Mg$_3$WPt$_{12}$ (P4/mmm); r2SCAN; bulk modulus B$_0$ 223 GPa